Simulation summary

1. Ga3Pd2Ca2 (C2/m): DFT (r2SCAN) color coordinate L* 79, CIELAB a* 0.00, b* 4, CIE 1976 a,b chroma 4
2. Pa6CBr15 (Im-3m): r2SCAN+rVV10 first-neighbor distance r(Pa–C) 2.52 Å, first-neighbor distance r(Pa–Br) 2.85 Å
3. NbWMo6 (P4/mmm), neutral Mo vacancy (site 3 of 3), 32-atom cell: DFT (r2SCAN) avg. 1NN radial relaxation around the defect (+ outward, − inward) -0.029 Å, maximum atomic displacement in the host lattice 0.073 Å
4. La2ZnCrO6 (P-1): r2SCAN+U pressure coefficient of the band gap dE_g/dP -0.8 meV/GPa, theoretical change in band gap per unit volumetric strain 0.14 eV, theoretical volume deformation potential of the minimum direct band gap 0.00 eV, d ln μ/d ln V of the magnetic moment μ 0.31, bulk modulus (K) 169 GPa
5. W2RuPt (Cmmm): hybrid DFT (HSE06) V/N 14.8 Å3/atom
6. SnPbBr4 (P2/m): r2SCAN+rVV10 heat of formation -0.90 eV/atom
7. Al3Ir2NiZr2Sc (Amm2): DFT (r2SCAN) C11 177 GPa, C12 135 GPa, C13 152 GPa, C22 225 GPa, C23 99.9 GPa, C33 226 GPa
8. Pb3Cs2F8 (C2/m): DFT (r2SCAN) Vzz at the Cs nucleus -3.84 ×10²¹ V/m², asymmetry parameter η of the Cs EFG tensor 0.31, Cs NQCC (absolute value) 0.318 MHz, highest nuclear quadrupole resonance frequency of cesium 0.068 MHz
9. RhCuS2 (R3m): DFT (r2SCAN) pressure coefficient of the band gap dE_g/dP -7.1 meV/GPa, theoretical change in band gap per unit volumetric strain 0.84 eV, theoretical volume deformation potential of the minimum direct band gap -1.91 eV, bulk modulus (K) 118 GPa
10. Pt8B2P (C2/m): DFT (r2SCAN) bulk modulus K 196 GPa
11. Mg2ZnMnO4 (I-42m), at 300 K: r2SCAN+U cutoff frequency for 50% of the phonon heat transport in 100 nm grains 122 cm⁻¹, cutoff frequency for 90% of the phonon heat transport in 100 nm grains 256 cm⁻¹
12. GaBeCuSe3 (Cm), calculated at 300 K: DFT (r2SCAN) phonon thermal conductivity (κph) 11 W/m-K, lattice thermal conductivity κl in the absence of isotopic disorder 11 W/m-K, polycrystalline lattice thermal conductivity (100 nm grain size) 4.5 W/m-K, thermal diffusivity α (lattice only) 5.8 mm²/s, ρc_v 1.85 MJ/(m³ K), anharmonic linewidth/frequency (heat-capacity-weighted, %) 1.3
13. zinc diarsenide (P2_1/c): r2SCAN + spin-orbit coupling (remark: The undoped crystal's own electrons and holes change the coefficient by 10 μV/K or more up to 10¹⁸ per cm³ at 600 K and up to 10¹⁹ at 900 K, and the second set's often at heavier doping and lower temperature too. Those values hang on the gap, and on giving electrons and holes the same relaxation time. r2SCAN usually makes a gap too narrow. HSE06 gives these bands a gap of 0.91 eV) undoped conductivity-to-relaxation-time ratio in the third most conductive principal direction at room temperature 3.3e-05 ×10¹⁸ per Ω m s, undoped conductivity-to-relaxation-time ratio in the third most conductive principal direction at 600 K 0.011 ×10¹⁸ per Ω m s, undoped conductivity-to-relaxation-time ratio in the third most conductive principal direction at 900 K 0.088 ×10¹⁸ per Ω m s
14. Si-B-H glass (35 at.% B and 28 at.% H, balance Si, 2.081 g/cm3): DFT (r2SCAN) (remark: a learned potential made the glass) static dielectric constant ε0 12.474
15. In2Pt3(10-10) slab (P6_3/mmc), Pt2In3 termination above 4 Pt: DFT (r2SCAN) surface formation energy 1.31 J/m^2
16. BaAg2SnS4 (I222): HSE06 + spin-orbit coupling σa/τ (undoped, 900 K) 0.00079 ×10¹⁸ per Ω m s, intrinsic b-axis conductivity normalised by the relaxation time τ at 900 K 0.00065 ×10¹⁸ per Ω m s, undoped electrical conductivity over relaxation time along the c axis at 900 K 0.00040 ×10¹⁸ per Ω m s
17. aluminium monotelluride (P-3m1): r2SCAN+rVV10 shifted to the HSE06 gap theoretical offset of the absorption onset above the band gap 1.02 eV, optical absorption edge at 10 μm⁻¹ (direct transitions only) 3.17 eV, linear absorption coefficient (direct transitions, 589 nm) 0.00 per μm, ideal PCE at 0.5 μm absorber thickness (direct transitions only) 7.8 %
18. VNiF6(01-12) slab (R-3): band alignment (HSE06, as a correction to r2SCAN+rVV10) (remark: about 0.6 eV more on a face of like energy) Ev(CdTe) − Ev (HSE06, lowest-energy facet) 3.43 eV
19. Hg2CdS3 (Cmc21): r2SCAN+rVV10 distance to the convex hull 32 meV atom⁻¹, crystal binding energy relative to isolated atoms 2.40 eV/atom, ρ_calc 6.64 g/cc, ΔHf (incl. SOC) -0.398 eV/atom
20. orthorhombic nickel orthoarsenate: r2SCAN+U shear elastic modulus 76 GPa, Young's modulus of elasticity 196 GPa
21. SrPS4 (P-1), electrons: HSE06 + spin-orbit coupling thermopower at 600 K for a doping level of 1e+18 cm⁻³ -722 μV K⁻¹, thermopower at 600 K for a doping level of 1e+19 cm⁻³ -524 μV K⁻¹, thermopower at 600 K for a doping level of 1e+20 cm⁻³ -327 μV K⁻¹, thermopower at 600 K for a doping level of 1e+21 cm⁻³ -131 μV K⁻¹
22. O (Fmmm): r2SCAN+rVV10 distance to the convex hull 0.0 meV atom⁻¹, crystal binding energy relative to isolated atoms 2.94 eV/atom, ρ_calc 1.94 g/cc; vs measured: O (solid): density = 1.568 g/cm³ (0 K); O2 (solid, Pm-3n): cohesive energy = 2.6 eV per atom (at melting point, not 0 K)
23. SnCuBa (C2/m): DFT (r2SCAN) V/N 29.9 Å3/atom
24. Sr2Pd3AuSn4 (P-4m2): DFT (r2SCAN) product of resistivity and electron mean free path along the least favourable axis 37.0 ×10⁻¹⁶ Ω m²